Calculated properties

r2SCAN+rVV10 run on calcium lead sulfide (CaPb2S3) (space group Immm) finished: electron m* (∥ b) = 0.20 mₑ, c-axis electron effective mass = 0.37 mₑ, electron effective mass along the a axis = 0.66 mₑ
r2SCAN+rVV10 run on C24H20N2O6 (space group P-1) finished: conduction-band effective mass 20° off the bc-plane normal = 8.7 mₑ, electron effective mass at 19° from [101] = 26 mₑ
r2SCAN+rVV10 run on O8PdS2 (space group C2/m) finished: electron mass 5° off the c-axis = 2.5 mₑ, conduction-band effective mass 5° off the bc-plane normal = 3.8 mₑ, electron m* (∥ b) = 10 mₑ
r2SCAN+U run on magnesium nickel manganese oxide (MgNiMn3O8) (space group R-3m) finished: electron effective mass in the ab plane = 1.4 mₑ, c-axis electron effective mass = 1.8 mₑ
DFT-r2SCAN run on Ag3IO6 (space group C2/m) finished: electron m* (∥ b) = 1.1 mₑ, conduction-band effective mass at 4° from the normal to the (001) plane = 1.1 mₑ, m_e* (4° from [100]) = 13 mₑ
r2SCAN+rVV10 run on C12H8N2O7S (space group Cc) finished: electron m* (∥ b) = 6.1 mₑ, electron effective mass along the a axis = 7.3 mₑ
DFT-r2SCAN run on barium strontium bismuth oxide (Ba3SrBi2O9) (space group P-3m1) finished: electron effective mass in the ab plane = 0.25 mₑ, c-axis electron effective mass = 0.33 mₑ
DFT-r2SCAN run on Zn3SnF8 (space group Cm) finished: conduction-band effective mass 14° off the bc-plane normal = 0.62 mₑ, electron m* (∥ b) = 0.84 mₑ, electron mass 14° off the c-axis = 4.6 mₑ
DFT-r2SCAN run on yttrium tin fluoride (YSnF7) (space group P2_1/c) finished: conduction-band effective mass at 4° from the normal to the (001) plane = 0.76 mₑ, electron m* (∥ b) = 0.87 mₑ, m_e* (4° from [100]) = 0.94 mₑ
r2SCAN+U+rVV10 run on zinc indium vanadium chloride (ZnInVCl6) (space group C2) finished: electron effective mass at 5° from [101] = 0.97 mₑ, electron effective mass at 9° from [10−1] = 5.5 mₑ, electron m* (∥ b) = 5.5 mₑ
r2SCAN+U run on magnesium iron oxide (Mg2FeO3) (space group Cm) finished: electron effective mass at 6° from [101] = 0.85 mₑ, electron effective mass at 5° from [10−1] = 1.0 mₑ, electron m* (∥ b) = 1.2 mₑ
DFT-r2SCAN run on lithium dysprosium bismuth sulfide (Li4Dy3BiS8) (space group R-3m) finished: electron effective mass in the ab plane = 0.54 mₑ, c-axis electron effective mass = 0.69 mₑ
r2SCAN+rVV10 run on Br7Nb3Se (space group P3m1) finished: electron effective mass in the ab plane = 8.7 mₑ, c-axis electron effective mass = 1.3 mₑ
DFT-r2SCAN run on Bi6MgO20P4 (space group P-1) finished: electron effective mass at 6° from [111] = 0.67 mₑ, electron effective mass at 13° from [11−1] = 2.4 mₑ, electron effective mass at 2° from [1−10] = 3.6 mₑ
DFT-r2SCAN run on AgO6Sb2 (space group C2/m) finished: electron mass 31° off the c-axis = 1.0 mₑ, electron m* (∥ b) = 1.3 mₑ, conduction-band effective mass 31° off the bc-plane normal = 4.6 mₑ
r2SCAN+rVV10 run on rubidium yttrium scandium sulfide (Rb4Y3ScS8) (space group R-3m) finished: electron effective mass in the ab plane = 0.68 mₑ, c-axis electron effective mass = 0.95 mₑ
r2SCAN+U run on MgV4O10 (space group Pm) finished: conduction-band effective mass 19° off the bc-plane normal = 2.5 mₑ, electron mass 19° off the c-axis = 8.8 mₑ, electron m* (∥ b) = 10 mₑ
r2SCAN+U run on sodium nickel oxide (Na5Ni6O12) (space group P1) finished: electron effective mass at 11° from [11−1] = 1.9 mₑ, electron effective mass at 17° from [101] = 3.2 mₑ, electron effective mass at 13° from [1−1−1] = 7.0 mₑ
r2SCAN+U run on barium manganese titanium oxide (Ba3MnTi2O9) (space group P6_3mc) finished: electron effective mass in the ab plane = 11 mₑ, c-axis electron effective mass = 46 mₑ
r2SCAN+rVV10 run on B2Cl8CsRb (space group P-3) finished: electron effective mass in the ab plane = 0.48 mₑ, c-axis electron effective mass = 0.44 mₑ
r2SCAN+rVV10 run on ordered Hg0.5Zn0.5Se (space group Pmn2_1) finished: electron effective mass along the a axis = 0.052 mₑ, electron m* (∥ b) = 0.055 mₑ, c-axis electron effective mass = 0.064 mₑ
r2SCAN+rVV10 run on CsLiThSe3 (space group Cmcm) finished: electron effective mass along the a axis = 0.56 mₑ, c-axis electron effective mass = 1.0 mₑ, electron m* (∥ b) = 1.9 mₑ
DFT-r2SCAN run on strontium neptunium nitride (Sr4NpN5) (space group I4) finished: electron effective mass in the ab plane = 20 mₑ, c-axis electron effective mass = 47 mₑ
DFT-r2SCAN run on GdIO4Sb2 (space group P4/mmm) finished: electron effective mass in the ab plane = 0.18 mₑ, c-axis electron effective mass = 0.43 mₑ
DFT-r2SCAN run on O6SnTeZn (space group P-31c) finished: electron effective mass in the ab plane = 0.26 mₑ, c-axis electron effective mass = 0.29 mₑ
DFT-r2SCAN run on barium magnesium fluoride (BaMgF6) (space group C2/m) finished: electron mass 21° off the c-axis = 3.3 mₑ, electron m* (∥ b) = 6.3 mₑ, electron effective mass at 8° from [101] = 28 mₑ
r2SCAN+rVV10 run on barium lanthanum zinc selenide (Ba2LaZnSe5) (space group Cmc2_1) finished: electron m* (∥ b) = 5.8 mₑ, c-axis electron effective mass = 8.3 mₑ, electron effective mass along the a axis = 15 mₑ
DFT-r2SCAN run on IK2O6Sc (space group R-3m) finished: electron effective mass in the ab plane = 6.3 mₑ, c-axis electron effective mass = 1.0 mₑ
r2SCAN+U run on Ca2SnVO6 (space group P21/c) finished: m_e* (6° from [100]) = 5.3 mₑ, electron m* (∥ b) = 5.6 mₑ, conduction-band effective mass at 6° from the normal to the (001) plane = 8.8 mₑ
r2SCAN+rVV10 run on C12H12Cl2CoN2 (space group P-1) finished: electron effective mass at 23° from [110] = 28 mₑ
r2SCAN+U run on cobalt iridium oxide (Co2IrO6) (space group P4_2/mnm) finished: electron effective mass in the ab plane = 3.7 mₑ, c-axis electron effective mass = 2.2 mₑ
r2SCAN+rVV10 run on C7H8N2OS2 (space group P-1) finished: electron mass 17° off the c-axis = 0.88 mₑ, electron effective mass at 31° from [1−10] = 3.2 mₑ, electron effective mass at 23° from [110] = 3.3 mₑ